| Compound | Theory | Formation energy [eV/atom] | expt. |
|---|---|---|---|
| monoclinic strontium aluminate | vdW-DF3-opt2 | -3.26 | formation enthalpy -2340.5 kJ/mol (298 K) |